First-principles data

With DFT-HSE06, we obtain for Fe6SnGe (iron tin germanide) (P4/mmm) a total magnetic moment of 17.20 μB per formula unit.
Calculations on B1 Be2 F3 H4 (P21/c) with r²SCAN+rVV10 yield a total magnetic moment of 0.00 μB per formula unit.
Calculations on FeCrF6 (iron chromium fluoride) (R-3) with r²SCAN+U yield a total magnetic moment of 2.0 μB per formula unit.
With r²SCAN+rVV10, we obtain for Ni3RuSb3 (P21/c) a total magnetic moment of 0.00 μB per formula unit.
With DFT-r2SCAN, we obtain for LiLa2MnO6 (lithium lanthanum manganese oxide) (P-1) (remark: the magnetic order is undecided) a total magnetic moment of 2.0 μB per formula unit.
With DFT-r2SCAN, we obtain for TaWB2 (tantalum tungsten boride) (Pmmn) a total magnetic moment of 0.00 μB per formula unit.
Calculations on Y6NiCu5Si6 (P-62m) with DFT-PBEsol yield a total magnetic moment of 0.00 μB per formula unit.
Calculations on ReAu2Cl6 (R-3) with rVV10 (remark: not the ground state) yield a total magnetic moment of 3.00 μB per formula unit.
With WC, we obtain for B2 FeCo (Pm-3m) a total magnetic moment of 4.53 μB per formula unit.
With DFT-r2SCAN, we obtain for intermetallic Rh14ZnAl (P4/mmm) a total magnetic moment of 0.00 μB per formula unit.
Calculations on intermetallic Ir3CdSn4 (Pmn21) with DFT (LDA) yield a total magnetic moment of 0.00 μB per formula unit.
With r²SCAN+U, we obtain for Li5V3Te7O30 (P1) (remark: the magnetic order is undecided) a total magnetic moment of 2.00 μB per formula unit.
Calculations on MnTa2S6 (C2/m) with HSEsol (remark: other calculations of this phase find no net moment) yield a total magnetic moment of 1.13 μB per formula unit.
Calculations on LiMgCr3O7 (lithium magnesium chromium oxide) (P21/m) with DFT-r2SCAN (remark: another spin order may be lower) yield a total magnetic moment of 7.00 μB per formula unit.
Calculations on brunogeierite (GeFe2O4) with DFT-PBE (remark: other calculations of this phase find no net moment) yield a total magnetic moment of 8.00 μB per formula unit.
Calculations on K2 Na2 Nb1 O12 W3 (Pmm2) with r²SCAN+U yield a total magnetic moment of 0.00 μB per formula unit.